DFT results

MgPdTe(110) slab (#216) by r2SCAN => surface energy σ 0.66 J m⁻²
Ga5As3S3 (Pmm2), S on As's site, site 1c at 0.5 0 0.26, in the growth that favours it most by r2SCAN with HSE06 band edges => energy of defect formation with the Fermi level at the gap centre 0.52 eV
Ruddlesden-Popper Ba2ZrO4, +3% strain along [001], no Poisson relaxation by r2SCAN => energy at which optical absorption first reaches 10 per micrometre 4.596 eV, power reflection coefficient at 589 nm 12.66 %, 589 nm refractive index 2.105, optical constant k at λ = 589 nm 0.000, 193 nm refractive index 2.243, optical constant k at λ = 193 nm 1.023
KNaS3 (#36) by r2SCAN+rVV10 => energy offset between the first and second valence bands 0.03 eV